Calculated properties

rVV10 gives TaMoSSe3 (P3m1) a V/N of 21.4 Å³ per atom.

r2SCAN+U+rVV10 gives monoclinic gallium vanadium bromide (GaVBr<sub>4</sub>) (#12) a V/N of 28.5 Å³ per atom.

LDA predicts that XeF2 (I4/mmm) (at 2 GPa) has a V/N of 17.1 Å³ per atom.

PBEsol predicts that monoclinic beryllium mercury zinc selenide (Be<sub>2</sub>HgZnSe<sub>4</sub>) (#8) has a V/N of 20.9 Å³ per atom.

r²SCAN gives rhombohedral titanium vanadium carbide (TiV<sub>3</sub>C<sub>3</sub>) (#160) a V/N of 10.2 Å³ per atom.

WC gives tetragonal ordered Mg<sub>0.8</sub>Zn<sub>0.2</sub>O (#87) a V/N of 9.6 Å³ per atom.

PBEsol gives RhBiS (P213) a V/N of 19.1 Å³ per atom.

PET-OMat-S (machine-learned potential) predicts that orthorhombic scandium indium telluride (Sc<sub>4</sub>In<sub>3</sub>Te) (#65) has a V/N of 25.5 Å³ per atom.